* I1 Mg2 Sb1 [P-3m1]: HSE06 calculated lowest direct bandgap 2.40 eV
* Ru1 Sc1 Zn2 [Fm-3m]: SevenNet-0 (machine-learned potential) volume per atom 15.7 A^3/atom